Simulation summary

ZnCuAg<sub>2</sub>F<sub>6</sub> (space group P2<sub>1</sub>/c)
functional: r2SCAN and HSE06
frequency of the most intense IR-active phonon: 464 cm-1
infrared intensity I<sub>IR</sub> of the strongest IR-active phonon: 296 km/mol
total integrated IR intensity: 2042 km/mol
highest infrared-active longitudinal optical mode frequency: 531 cm-1

ordered Ba<sub>0.5</sub>Sr<sub>0.5</sub>Au<sub>2</sub> (space group Immm)
functional: DFT-LDA
remark: doubtful: it includes the strain energy of another functional's geometry
E<sub>f</sub>: -0.7 eV/atom

triclinic Mg<sub>2</sub>B<sub>2</sub>O<sub>5</sub>, substitutional promethium impurity at the magnesium site (PmMg), 2i site at (0.23, 0.21, 0.35), under the growth conditions most favorable for the defect
functional: r2SCAN with HSE06 band edges
E<sub>form</sub> at the VBM (q = +1): -2.77 eV
E<sub>form</sub> at the VBM (q = 0): 2.71 eV
E<sub>form</sub> at the VBM (q = -1): 8.20 eV
E<sub>form</sub> at the VBM (q = -2): 14.77 eV
E<sub>form</sub> at the VBM (q = -3): 21.07 eV

Co<sub>2</sub>RaF<sub>6</sub> (space group P-31m)
functional: r2SCAN+U
volume: 16 Å³ per atom